Computed values

| compound | space group | theory | result |
|---|---|---|---|
| Ni5CuAl4 | P4/mmm, No. 123 | N12 | cell volume 114.3 Å³; number of formula units Z 1 |
| PtAl3 | P63/mmc, No. 194 | HSE03 | cell volume 126.8 Å³; number of atoms in the cell 8; volume per atom 15.85 Å³ |
| cubic strontium fluoride | - | PET-OMATPES (a learned potential that was trained on r2SCAN), at its own relaxed structure and not DFT's | cell volume 194.3 Å³; number of formula units Z 4; volume per atom 16.19 Å³ |
| TaNbN2 | P-6m2, No. 187 | PET-OMAD-S (machine-learned potential) | cell volume 42.62 Å³; number of formula units Z 1 |
| Sn6SSe2Te3 | C2 | PBE | cell volume 725.5 Å³; number of formula units Z 2 |
| LaYGeI2 | R3m, No. 160 | LDA | cell volume (hexagonal axes) 493.5 Å³; number of atoms in the cell 15 |
| YInSbAsO8 | I-4m2, No. 119 | AM05 | cell volume 327.4 Å³; number of atoms in the cell 24 |
| Au5Zn4Ge | P4/mmm, No. 123 | r2SCAN | cell volume 161.6 Å³; number of formula units Z 1; volume per atom 16.16 Å³ |
| TlFeCl4 | P21/m | r2SCAN+U+rVV10 | cell volume 363.6 Å³; number of atoms in the cell 12 |
| KTl2Sn2Br7 | Imm2 | r2SCAN+rVV10 | cell volume (Z = 2) 900.5 Å³; volume per atom 37.52 Å³ |
| Y4PtAuSe2 | P2/m, No. 10 | r2SCAN+rVV10 | cell volume (8 atoms) 195.8 Å³ |
| Ca2NiCl2 | P-3m1 | r2SCAN+rVV10 | cell volume (5 atoms) 126.2 Å³ |
| Ba2ZnSbP | P21/m | r2SCAN+rVV10 | cell volume 335.9 Å³; number of atoms in the cell 10 |
| Ca4Fe4P4CN3 | I4mm, No. 107 | SevenNet-l3i5 (machine-learned potential) | cell volume 448.0 Å³; number of formula units Z 2; volume per atom 14.00 Å³ |
| lead hafnate | I4/m, No. 87 | HSE06 | cell volume (40 atoms) 694.4 Å³ |
| TiTa5Ru6 | P2/m, No. 10 | r2SCAN | cell volume 186.7 Å³; number of formula units Z 1 |
| In6P4AsSb | P3m1, No. 156 | GFN1-xTB (tight binding) | cell volume (12 atoms) 334.5 Å³ |
| Heusler Ni2MnSn | Fm-3m | MACE-MPA-0 (a learned potential that was trained on PBE), at its own relaxed structure and not DFT's | cell volume 223.2 Å³; number of atoms in the cell 16 |
| ScGa2 | Cmcm, No. 63 | LDA | cell volume 206.1 Å³; number of formula units Z 4 |
| SnCSe4 | C2/m | MACE-MPA-0 (machine-learned potential) | cell volume 668.0 Å³; number of atoms in the cell 24 |
| LiYSeTe | R3m, No. 160 | r2SCAN | cell volume (hexagonal axes) 310.8 Å³; number of atoms in the cell 12 |
| potassium telluride | Fm-3m, No. 225 | vdW-DF-cx | cell volume 539.5 Å³; number of formula units Z 4; volume per atom 44.96 Å³ |
| aluminium selenide | Cmc21, No. 36 | PET-OMat-S+D3(BJ) (machine-learned potential) | cell volume 453.2 Å³; number of formula units Z 4; volume per atom 22.66 Å³ |
| Cs2Ba2SrO4 | C2/m, No. 12 | r2SCAN+rVV10 | cell volume (18 atoms) 445.3 Å³ |